{"compound": "Cu3PSe2S2", "space_group": "No. 31", "method": "r2SCAN", "calculated least direct gap [eV]": 0.81}
{"compound": "Sr5Au2O8", "space_group": "No. 139", "method": "HSE06", "calculated least direct gap [eV]": 2.99}
{"compound": "K2ErPuTe4", "space_group": "No. 10", "method": "r2SCAN+rVV10", "remark": "4f levels left out", "calculated least direct gap [eV]": 0.90, "calculated band gap with spin-orbit coupling [eV]": 0.63}
{"compound": "AgAsTeO6", "space_group": "P-31c", "method": "HSE06", "calculated least direct gap [eV]": 2.11, "calculated band gap with spin-orbit coupling [eV]": 2.06, "calculated least direct gap with spin-orbit coupling [eV]": 2.06}